Simulation summary

orthorhombic Cu2ZnSiS4 (space group #31) was studied in DFT-r2SCAN, where its shear modulus equals 38 GPa and its E equals 101 GPa.

Within PBEsol, the defect complex in GaN formed by adding 2 Mg, 1 O and 2 H and removing 2 Ga and 1 N (q = −1, structure 328904) is found to have an energy referenced to the starting point of -2.27 eV.